First-principles data

| formula | space group | functional | remark | result |
|---|---|---|---|---|
| orthorhombic Mn4Zr3Ge4 | Immm | r2SCAN | - | total spin moment 0.00 μB per formula unit |
| chalcopyrite AlLiTe2 | - | HSEsol | - | net moment per formula unit 0.00 μB |
| monoclinic VRuO4 | Pc | r2SCAN | - | magnetic moment per formula unit 0.00 μB |
| RaAcIrPt | P3m1 | PBEsol | - | magnetic moment per formula unit 0.00 μB |
| tetragonal CoNaAs | P4/nmm | r2SCAN | the magnetic order is undecided | net moment 0.00 μB/formula unit |
| orthorhombic Co4SiGe | Pmc2_1 | r2SCAN | another spin order may be lower | net magnetic moment 3.11 μB per formula unit |
| Fe3VO6 | P1 | r2SCAN+U | - | total spin moment 1.0 μB/formula unit |
| monoclinic PuIn2AcTe4 | P2/m | r2SCAN+rVV10 | - | magnetic moment per formula unit 0.00 μB |